{"compound": "(100)-oriented CdZnO2 surface", "space_group": "Pna21, No. 33", "system": "CdZnO termination above O, from the bulk band edges", "method": "DFT (r2SCAN)", "CBM depth below vacuum [eV]": 5.35}
{"compound": "rutile ZnF2", "space_group": "P42/mnm", "system": "(110) surface, ending in F over Zn2F2, from the bulk band edges", "method": "hybrid DFT (HSE06)", "CBM depth below vacuum [eV]": 4.26}
{"compound": "Ti3TaO8", "space_group": "P2", "system": "(010) surface, ending in 2 O over Ti, from the bulk band edges", "method": "DFT (r2SCAN)", "CBM depth below vacuum [eV]": 3.99}
{"compound": "SrIn2O4", "space_group": "Pnma", "system": "(001) surface, ending in O over O and Sr, from the bulk band edges", "method": "DFT (r2SCAN)", "CBM depth below vacuum [eV]": 3.42}
{"compound": "CaScO(BO3)", "space_group": "Pnma", "system": "(110) surface, ending in half a plane of O over O, from the bulk band edges", "method": "DFT (r2SCAN)", "CBM depth below vacuum [eV]": 0.70}
{"compound": "C6H5Br3Se", "space_group": "C2/c", "system": "(010) surface, ending in half a plane of Br over 2 Se, from the bulk band edges", "method": "r2SCAN+rVV10", "CBM depth below vacuum [eV]": 4.86}
{"compound": "(001)-oriented magnesium tetraphosphide surface", "space_group": "P21/c, No. 14", "system": "half a plane of P termination above Mg, from the bulk band edges", "method": "DFT (r2SCAN)", "CBM depth below vacuum [eV]": 3.98}
{"compound": "(116)-oriented Ga2AlSb3 surface", "space_group": "I-4m2, No. 119", "system": "Ga2AlSb3 termination above Ga2AlSb3, from the bulk band edges", "method": "hybrid DFT (HSE06)", "CBM depth below vacuum [eV]": 3.74}
{"compound": "Mo2SSeTe2", "system": "neutral Te vacancy (site 2 of 2) in a sheet, 36-atom cell", "method": "r2SCAN+D3(BJ)", "remark": "doubtful", "CBM depth below vacuum [eV]": 4.35}
{"compound": "(10-11)-oriented barium hydride nitride surface", "space_group": "R-3m, No. 166", "system": "half a plane of H termination above Ba, from the bulk band edges", "method": "hybrid DFT (HSE06)", "CBM depth below vacuum [eV]": 0.42}
{"compound": "InPSe2S2", "space_group": "C2", "system": "(100) surface, ending in S over Se, from the bulk band edges", "method": "r2SCAN+rVV10", "CBM depth below vacuum [eV]": 4.17}
{"compound": "(001)-oriented Ca2InRhO6 surface", "space_group": "P21/c, No. 14", "system": "O termination above O, InRh, O, O and O, from the bulk band edges", "method": "hybrid DFT (HSE06)", "CBM depth below vacuum [eV]": 5.24}